First-principles data

At the r²SCAN with HSE06 band edges level, the point defect N<sub>O</sub> in potassium cadmium oxide (K<sub>2</sub>CdO<sub>2</sub>) (space group Pbcn) (in the growth that favours it most) shows a defect formation energy with E<sub>F</sub> halfway between the VBM and CBM of 2.97 eV.
At the r²SCAN shifted to the HSE06 gap + SOC level, LiSbAt4 (space group C2/m) shows a calculated absorption onset energy minus bandgap of 0.26 eV, a lowest photon energy with direct absorption coefficient α<sub>dir</sub> ≥ 10 μm⁻¹ of 1.34 eV, an α<sub>dir</sub>(589 nm) of 21 per μm and a photovoltaic efficiency limit of a 0.5 μm film from direct optical transitions of 18.1 %.
At the r²SCAN level, chromium nickel boride (CrNiB) (space group C2/m) (remark: The state that began with all its spins parallel has lost its moments, and lies 127 meV per spin above this order in r2SCAN, which is far less than parallel spins do in the model. So its spins don't follow the model, and none of these values can be relied on) shows an antiferromagnetic ordering temperature of 703 K, a T<sub>ord</sub> (mean field) of 1020 K, a θ<sub>CW</sub> of -1310 K, a total magnon bandwidth W<sub>mag</sub> of 325 meV and a spin-wave velocity along the fastest direction of 94 km/s.
At the r²SCAN level, calcium hafnium oxide (Ca<sub>4</sub>Hf<sub>4</sub>O<sub>11</sub>) (space group Pm) shows a heat of formation of -3.47 eV/atom.
At the r²SCAN level, BaBiO(BO3) (space group Pnma) shows a temperature derivative of thermal pressure in the a direction at 300 K of 2.5 MPa/K, a ∂P<sub>b</sub>/∂T at constant strain at 300 K of 3.0 MPa/K and a temperature derivative of thermal pressure in the c direction at 300 K of 2.0 MPa/K.
At the r²SCAN level, a (100)-oriented surface of magnesium scandium oxide (MgSc<sub>2</sub>O<sub>4</sub>) (space group Fd-3m) (remark: may be polar) shows a surface energy σ of 1.98 J m-2.
At the r²SCAN level, Ca4Ge5Si2 (space group P2/m) shows a principal component of the electric field gradient at the silicon site of -1.31 ×10²¹ V/m² and an asymmetry parameter η of the Si EFG tensor of 0.85.
According to r²SCAN+U, barium nickel plutonium oxide (Ba<sub>2</sub>NiPuO<sub>6</sub>) (space group Fm-3m) has an unsigned on-site spin magnetic moment (Ni, w/ SOC) of 1.62 μ_B, an unsigned on-site spin magnetic moment (Pu, w/ SOC) of 2.16 μ_B and a total spin magnetic moment with spin-orbit coupling of 3.88 μB per formula unit.
According to HSE, NbPd2Te3 (space group P21/m) has a calculated band-gap energy of 0.00 eV.
According to r²SCAN, a random alloy of SrNb0.5Ge0.5O3 (space group Pm-3m) has a mixing enthalpy ΔH<sub>mix</sub> of 15.1 meV per atom, an alloy interaction parameter of 0.303 eV per shared site, a total spin moment per atom of 0.07 μ_B/atom, a mass per unit volume of 5.88 g/cc and an excess volume over the linear Vegard interpolation between end members of 2.4 %.
At the r²SCAN level, Y2NiCu (space group P21/m) shows a 4d-projected electron count per Y site in the occupied bands of 2.2, an occupied Y 4d band center relative to the Fermi level of -1.92 eV, a 3d-projected electron count per Ni site in the occupied bands of 8.9, an occupied Ni 3d band center relative to the Fermi level of -1.78 eV, a 3d-projected electron count per Cu site in the occupied bands of 9.7 and an occupied Cu 3d band center relative to the Fermi level of -3.46 eV.
At the r²SCAN+rVV10 with HSE06 band edges level, I-42m Ag2ZnSnS4(001) on P-4m2 AlInP2(001) [zincblende (100)] shows a band offset VBM(film) − VBM(substrate) of -0.91 eV and a band offset CBM(film) − CBM(substrate) of -1.77 eV.
At the r²SCAN+rVV10 level, C<sub>14</sub>H<sub>19</sub>N<sub>3</sub> (space group P2<sub>1</sub>) shows a hull distance of 158 meV per atom, a cohesive energy of the solid of 4.68 eV/atom and a mass per unit volume of 1.25 g/cc.
According to r²SCAN with HSE06 band edges, Be on B's site in BaAl2O(BO3)2 (space group R32) (remark: further charges may be stable) has a zero-phonon line for electron capture in charge state 0 of 4.19 eV, a Franck-Condon shift d<sub>FC</sub> for capture of an electron by a center of charge 0 of 1.49 eV, a ⟨ħω⟩ (e⁻ capture, initial q = 0) of 74 meV, a classical electron capture barrier for charge state 0 of 1.23 eV, a peak emission energy E<sub>em</sub> for electron capture at charge 0 (if radiative) of 2.71 eV and a free-to-bound emission linewidth at 300 K (electron capture in charge state 0) of 0.83 eV.
At the GGA-PBEsol level, intermetallic Na<sub>3</sub>Ga (space group P4/mmm) shows a mass per unit volume of 2.020 g/cc, an average distance from each atom to its closest neighbor of 3.202 Å, an a-axis length of 3.491 Å, a c lattice constant of 9.359 Å and an average distance from the Na site to its first coordination shell of 3.524 Å.
According to r²SCAN, intermetallic Ni<sub>2</sub>CuZn (space group I4/mmm) has a hyperbolic spectral bandwidth Δ(ħω) of 0.00 eV and an average imaginary part of the interband relative permittivity (800–2500 nm) of 26.
According to r²SCAN, the 121Sb Mössbauer spectrum of BaSrYSbO6 (space group P222) has a Sb Mössbauer shift δ (w.r.t. InSb) of 8.44 mm/s, a nuclear quadrupole coupling constant of antimony of -0.17 mm/s, a principal component of the electric field gradient at the antimony site of 0.40 ×10²¹ V/m² and an asymmetry parameter η of the Sb EFG tensor of 0.68.
At the HSE06 + SOC level, AgGaTe2 (space group P-4m2) shows an intrinsic Seebeck coefficient at 300 K with DOS scattering of -497 μV K⁻¹, an intrinsic Seebeck coefficient at 600 K with DOS scattering of -275 μV K⁻¹ and an intrinsic Seebeck coefficient at 900 K with DOS scattering of -191 μV K⁻¹.
According to r²SCAN, zinc tantalate (space group P4<sub>2</sub>/mnm) has a principal component of the electric field gradient at the zinc site of 1.56 ×10²¹ V/m², an asymmetry parameter η of the Zn EFG tensor of 0.65, a magnitude of the Zn quadrupole coupling constant of 4.60 MHz, a highest pure quadrupole resonance frequency of zinc of 1.29 MHz, a principal component of the electric field gradient at the tantalum site of 9.81 ×10²¹ V/m² and an asymmetry parameter η of the Ta EFG tensor of 0.43.
At the r²SCAN level, EuAg2Zn2 (space group I4/mmm) (on the lattice of CaAg2Zn2) shows a lowest zone-center optical phonon frequency (negative if imaginary) of 87.83 cm-1.
At the GGA-PBEsol level, yttrium scandium oxide (YSc<sub>3</sub>O<sub>8</sub>) (space group Cm) (-1.6% biaxial strain in the (010) plane) shows an energy difference ΔE with respect to the unstrained lattice of 4.338 meV per atom and a mean in-plane stress σ<sub>∥</sub> (positive = tensile) of -3.883 GPa.
At the r²SCAN+D3(BJ) level, a sheet of 1T-TiTe2 (space group P-3m1) (2 layers) shows an energy of cleavage of 0.44 J m-2.
According to r²SCAN, YPS (space group P2<sub>1</sub>/m) has a ⟨q<sub>Bader</sub>⟩(Y) of 2.33 e, a ⟨q<sub>Bader</sub>⟩(Si) of 3.31 e and a ⟨q<sub>Bader</sub>⟩(O) of -1.61 e.
According to derived from Eliashberg theory (on r²SCAN's linear response, with PBEsol's spin-orbit correction), hafnium indium antimonide (Hf<sub>6</sub>InSb) (space group Pm-3) (spin-orbit: if heavy) has a depairing critical current density in the clean limit of 37 MA/cm².